1T-chromium diselenide by r²SCAN+rVV10 -> energy per unit area required to peel a layer from the bulk 29.6 meV Å⁻², non-dispersion part of the exfoliation energy 11.9 meV Å⁻²
AuRuF7 [P-1] by r²SCAN+rVV10 -> energy per unit area required to peel a layer from the bulk 12.7 meV Å⁻²
Nb3SeBr4Cl3 [P3m1] by r²SCAN+rVV10 -> energy per unit area required to peel a layer from the bulk 15.6 meV Å⁻², exfoliation energy per atom 61 meV/atom, electrostatic potential step across the monolayer 0.48 eV, layer thickness between outermost atomic planes 3.47 Å, relaxation strain of the exfoliated layer 0.0 %
In2ZrNb2S6 [R32] by r²SCAN+rVV10 -> energy per unit area required to peel a layer from the bulk 25.4 meV Å⁻², exfoliation energy per atom 70 meV/atom, monolayer DOS at EF 0.48 per eV per atom, single-layer work function Φ 4.38 eV, layer thickness between outermost atomic planes 7.10 Å
Ba6Zn2Ga [Fmmm] by r²SCAN+rVV10 -> energy per unit area required to peel a layer from the bulk 38.1 meV Å⁻², exfoliation energy per atom 215 meV/atom, monolayer DOS at EF 0.59 per eV per atom, single-layer work function Φ 2.81 eV, layer thickness between outermost atomic planes 3.77 Å
Sr2CdI6 [P-31m] by r²SCAN+rVV10 -> energy per unit area required to peel a layer from the bulk 9.7 meV Å⁻², exfoliation energy per atom 58 meV/atom, exfoliation energy from a more stable stacking 10.1 meV Å⁻²